DFT results

[PET-OMat-S (machine-learned potential)] AlN3ScY in C2/m: volume of the unit cell (24 atoms) = 279.5 Å³, volume per atom = 11.65 Å³
[PBEsol] ordered Al0.5Ga0.5As in Pm: unit cell volume = 364.9 Å³, number of atoms in the cell = 16, volume per atom = 22.81 Å³
[r2SCAN] GaO4V in Cmcm: conventional cell volume (Z = 4) = 274.8 Å³
[MACE-MPA-0 (machine-learned potential)] Ba4Si3GeO12 in P1: cell volume (20 atoms) = 341.3 Å³
[LDA] AgBSi in P63/mmc: cell volume V = 80.96 Å³, number of atoms in the cell = 6
[r2SCAN] NTc3 in P-6m2: volume of the conventional unit cell (Z = 1) = 47.84 Å³
[MS2] Au5Sc in P4/mmm: volume of the conventional unit cell = 105.4 Å³, number of formula units Z = 1
[SevenNet-0 (machine-learned potential)] Ba2CaS6Ta in C2/m: unit cell volume (20 atoms) = 529.8 Å³
[r2SCAN] Al20V2Y in Fd-3m: volume of the conventional unit cell = 2984 Å³, number of formula units Z = 8
[optB88-vdW] α-MoNa2O4: volume of the unit cell = 756.0 Å³, number of atoms in the cell = 56
[r2SCAN+rVV10] AsBaCsP6 in P21/m: unit-cell volume = 558.0 Å³, number of atoms in the cell = 18, volume per atom = 31.00 Å³
[r2SCAN] LaPt2SbAs in P4/nmm: volume of the unit cell (10 atoms) = 213.8 Å³